Calculated properties

Calculations on the (310) surface of Zr8Bi (I4/mmm) with r2SCAN yield a surface energy of 1.54 J/m2.
With r2SCAN, we obtain for monoclinic SrAl2O4(10-2) a surface energy of 1.45 J/m2.
With r2SCAN, we obtain for Ca3WO6(011) (P21/c) a surface energy of 1.23 J/m2.
With r2SCAN, we obtain for CuCo4InSe8(311) (F-43m) (non-spin-polarized) a surface energy of 0.65 J/m2.
Calculations on the (11-20) surface of Tl3Au5S4 (R-3m) with r2SCAN (remark: perhaps lowered by a distortion) yield a surface energy of 0.22 J/m2.
With WC, we obtain for Y5Au4Al(110) (P4/mmm) (t_film = 10.1 Å) (remark: doubtful: it includes the strain energy of another functional's geometry) a surface energy of 1.13 J/m2.
Calculations on CsBrF(110) (I4/mmm) (outermost layer CsBrF, subsurface CsBrF) with r2SCAN+rVV10 yield a surface energy of 0.18 J/m2.
Calculations on SiC(010) (Pbam) with r2SCAN yield a surface energy of 2.67 J/m2. In experiments on SiC (hexagonal, P63mc), the mean surface energy is 3 J/m².
With r2SCAN, we obtain for Ba24Sr11ZrO36(100) (Pmmm) a surface energy of 0.41 J/m2.
Calculations on Co2VSn(110) (Fm-3m) (outermost layer Co2VSn, subsurface Co2VSn) with r2SCAN yield a surface energy of 1.85 J/m2.
Calculations on La3AuSiS7(10-10) (P63) (outermost layer S, subsurface S and La) with r2SCAN yield a surface energy of 0.63 J/m2.
Calculations on Ti8O9(11-1) (C2/m) with r2SCAN (remark: perhaps lowered by a distortion) yield a surface energy of 1.30 J/m2.
Calculations on tetragonal scheelite BiVO4(001) (I41/a) with r2SCAN yield a surface energy of 0.43 J/m2.
Calculations on YI3(0001) (R-3) (outermost layer 3 I, subsurface 2 Y) with r2SCAN+rVV10 yield a surface energy of 0.10 J/m2.
With HSE06, we obtain for Pd2SnSe3(0001) (P-3m1) (t_film = 15.0 Å) (remark: doubtful: it includes the strain energy of another functional's geometry) a surface energy of 0.23 J/m2.
Calculations on La3Si(011) (Pnma) with r2SCAN yield a surface energy of 0.80 J/m2.
Calculations on SrCu2(BO3)2(001) (I4/mcm) (outermost layer a half layer of Sr, subsurface Cu2B2O6) with r2SCAN yield a surface energy of 0.56 J/m2.
Calculations on LaRh6Ge4(10-10) (P-6m2) with r2SCAN yield a surface energy of 1.85 J/m2.
With r2SCAN, we obtain for NiAs-type IrSn(20-21) a surface energy of 1.55 J/m2.
With r2SCAN, we obtain for Gd7YGa8O24(001) (Cm) a surface energy of 1.42 J/m2.
With MACE-MPA-0 (machine-learned potential), we obtain for Fe2CoNi3(100) (Cmmm) (t_film = 5.2 Å) a surface energy of 2.39 J/m2.
Calculations on Au2GeBi2(010) (P-1) (t_film = 12.0 Å) with MACE-MPA-0 (machine-learned potential) yield a surface energy of 0.38 J/m2.
Calculations on α-NaAlH4(101) (outermost layer H, subsurface H, Al and H) with r2SCAN yield a surface energy of 0.32 J/m2.
Calculations on ZrNiSi2(001) (Cmcm) (t_film = 13.4 Å) with PBEsol yield a surface energy of 1.68 J/m2.
With r2SCAN+D4, we obtain for MoSeS(0001) (P-3m1) a surface energy of 0.15 J/m2.
Calculations on elpasolite Cs2NaBiBr6(210) with r2SCAN (remark: perhaps lowered by a distortion) yield a surface energy of 0.19 J/m2.
Calculations on the (100) surface of LaIr2GeSi (I4mm) (4.1 Å film) with PBEsol yield a surface energy of 1.80 J/m2.
Calculations on WRhPtNi(100) (I-4m2) (t_film = 9.5 Å) with r2SCAN yield a surface energy of 2.95 J/m2.
With HSE06, we obtain for WIrRh(010) (P21/m) (t_film = 8.7 Å) (remark: doubtful: it includes the strain energy of another functional's geometry) a surface energy of 2.87 J/m2.
With r2SCAN, we obtain for Nb2S(001) (C2/m) a surface energy of 0.89 J/m2.
Calculations on Sc3Ru2Sn(101) (P4/mmm) (outermost layer Ru, subsurface Sc) with r2SCAN yield a surface energy of 1.80 J/m2.
Calculations on BaZn2Sn2(112) (P4/nmm) (outermost layer ZnSn, subsurface Ba2Zn2Sn2) with r2SCAN yield a surface energy of 0.59 J/m2.